Task: estimate the r2SCANh result for monoclinic Ag₂ZnSiSSe₃ (No. 8).
Answer: theoretical minimum direct energy gap 1.679 eV

Task: estimate the r2SCAN result for YZrN2 (R-3m).
Answer: shear modulus μ 156 GPa, E-modulus 378 GPa, Poisson's ratio 0.21, ρ_calc 6.57 g/cm^3, bulk modulus 216 GPa and elastic anisotropy (universal index) 0.04

Q: What does HSE06 give for InPd4BiSb2 (Cm) (Cm order)?
A: The theoretical electronic band gap is 0.00 eV.

Q: What does r2SCAN give for hexagonal Sc₄C₂PS (No. 187)?
A: The hyperbolic spectral bandwidth Δ(ħω) is 0.45 eV and the interband ε_2 averaged over 800–2500 nm is 8.8.

Q: What does r2SCAN give for rhombohedral CoCrTe₆ (No. 148)?
A: The theoretical electronic band gap is 0.00 eV.

Task: estimate the PET-OMAD-S (machine-learned potential) result for rhombohedral BaBiO₃ (+2.25% shear strain between [1-100] and [0001]) (remark: doubtful: the cells may differ in a second way, such as a distortion that only some of them made, so their differences needn't come from the stated change).
Answer: lowest optical phonon frequency at Γ (imaginary shown as negative) 69.92 cm-1

Q: What does r2SCAN give for orthorhombic NiCuAl (No. 38) (on the lattice of NiCuGa) (remark: without LO-TO splitting)?
A: The highest optical phonon frequency at Γ is 374 cm-1.

Q: What does r2SCAN give for triclinic K₄U₅O₁₅(TeO₃)₂ (No. 2)?
A: The energy separation between the two highest valence bands is 0.22 eV.

Q: What does r2SCAN give for La2Pd3Ga4Ge (P-4m2)?
A: The reflectance at 450 nm is 52 %, the reflectance at 550 nm is 56 %, the reflectance at 633 nm is 59 % and the reflectance at 650 nm is 61 %.

Q: What does r2SCAN+rVV10 give for trigonal CsBiSnI₆ (No. 149)?
A: The theoretical electronic band gap is 2.35 eV.

Q: What does PBE0 give for a native O interstitial neighboring S at the O position in monoclinic HfO₂ (No. 14) (remark: S_O–O_i(+2) has rearranged away from the named sites)?
A: The association energy (S_O•• + Oᵢ× → (S_O–Oᵢ)••, energy released on pairing) is 3.77 eV.

Task: estimate the r2SCAN result for the (201) surface of K3Y(BO3)2 (Pnnm).
Answer: surface energy γ 0.72 J/m^2

Q: What does r2SCAN + spin-orbit coupling give for tetragonal YbClF (No. 129) (remark: The undoped crystal's own electrons and holes change the coefficient by 10 μV/K or more up to 10¹⁹ per cm³ at 300 K, up to 10²¹ at 600 K and up to 10²¹ at 900 K, and the second set's often at heavier doping and lower temperature too. Those values, of which some even have their sign reversed, hang on the gap, and on giving electrons and holes the same relaxation time. r2SCAN usually makes a gap too narrow. HSE06 gives these bands a gap of 2.61 eV; The holes are so heavy that they may hop rather than move in bands, which the calculation assumes)?
A: The number density of carriers of each sign without doping at 600 K is 1.3e+19 per cm³ and the number density of carriers of each sign without doping at 900 K is 8.6e+19 per cm³.

Task: estimate the r2SCAN result for a-Hf₀.₅₆Si₀.₃₂Ta₀.₁₂O₂.₀₆ (remark: a learned potential made the glass).
Answer: total dielectric constant (electronic + ionic) 11.491

Q: What does r2SCAN+rVV10 give for triclinic C₂H₁₄F₄O₅SZr (No. 2)?
A: The S quadrupolar coupling magnitude is 36.8 MHz and the highest nuclear quadrupole resonance frequency of sulfur is 19.3 MHz.

Q: What does r2SCAN + spin-orbit coupling give for Na3In3SnO8 (R-3m)?
A: The spin-orbit-induced spin splitting in the valence band is 0.00 meV, the valence-band spin-splitting constant is 0.00 eV Å, the conduction-band spin splitting is 0.00 meV and the spin-splitting coefficient α_CB is 0.00 eV Å.

Q: What does r2SCAN+DMFT at 600 K with a fixed double counting give for VSi3C4 (P-43m) (double counting: fixed, bands: r2scan, kelvin: 600)?
A: The relative DMFT spectral weight of the magnetic ions at the poorer gap edge (taken as 0 for no gap or a gap set by a wide band) is 0.00 %.

Task: estimate the r2SCAN result for a (100)-oriented surface of cubic PrAu₂In (No. 225) (top layer a half-occupied layer of Au, then PrIn).
Answer: surface energy γ 1.09 J/m^2

Q: What does r2SCAN give for orthorhombic BaCu₃InS₄ (No. 40)?
A: The electron effective mass for density of states calculations is 0.26 mₑ, the effective conduction band density of states (300 K) is 3.4e+18 per cm³, the gap to the next-higher conduction band is 0.74 eV, the hole eff. mass is 1.1 mₑ, the valence-band density-of-states effective mass is 2.2 mₑ and the N_V (300 K) is 8.4e+19 per cm³.

Q: What does LDA give for tetragonal Mg₃Y₄Ga (No. 123)?
A: The near-Fermi-level density of states (DOS, window half-width ≈ 0.2 eV) is 1.030 states/eV per atom.

Q: What does r2SCAN shifted to the HSE06 gap give for Li3In2(PO4)3 (P21/c)?
A: The refractive index extrapolated to infinite wavelength is 1.63, the electronic dielectric constant is 2.66, the index of refraction at 589 nm is 1.64, the birefringence Δn at long wavelengths is 0.012, the birefringence Δn at 589 nm is 0.012 and the V-number is 68.

Task: estimate the r2SCAN result for tetragonal ZrPt₇ (No. 139).
Answer: density of states at the Fermi energy including spin-orbit interaction 0.88 per eV per atom and cohesion energy calculated with SO coupling 5.75 eV per atom

Q: What does optB86b-vdW give for rhombohedral InBiO₂ (No. 166)?
A: The E_form is -1.37 eV per atom.

Q: What does r2SCAN give for tetragonal Sr₂Pd₄GeSb₃ (No. 115)?
A: The CIE L* is 80, the a* is -3, the colour coordinate b* is 35 and the C* (CIELAB color) is 35.